DFT results

formula; space group; theory; remark; formation energy referenced to the Pbcn phases of GeO₂ and SiO₂ [meV per atom]
SiGeO₄; Pnc2, no. 30; LDA; doubtful: it includes the strain energy of another functional's geometry; 22.85